At the SevenNet-0 (machine-learned potential) level, MoPdS4 (P21/c, #14) shows a unit cell volume of 206.1 Å³ and a number of formula units Z of 2.

According to PET-OMAD-S (machine-learned potential), copper germanium sulphide (Imm2, #44) has a unit cell volume of 215.1 Å³ and a number of atoms in the cell of 12.